Simulation summary

Within r2SCAN+U shifted to the HSE06 gap, AgFeO2 (C2/c) is found to have a refractive index at long wavelengths of 2.47, an electronic permittivity of 6.08, a refractive index at 589 nm of 2.69, a birefringence at long wavelengths of 0.119, a birefringence at 589 nm of 0.161 and an onset of direct absorption at 1 per μm of 2.48 eV.

Y12Fe6Al (Im-3) was studied in r2SCAN, where its log moment slope with log volume equals 0.83 and its hydrostatic bulk modulus equals 53.8 GPa.

The H interstitial in LaSe2 (P21/c) was studied in HSE06, where its transition level above valence band (+1/0) equals 0.68 eV and its transition level below conduction band (+1/0) equals 0.00 eV.

Within HSE06, Dy2NiAs2 (P63/mmc) is found to have a undoped Seebeck coefficient (300 K) of -10 μV/K, a undoped Seebeck coefficient (600 K) of -20 μV/K and a undoped Seebeck coefficient (900 K) of -25 μV/K.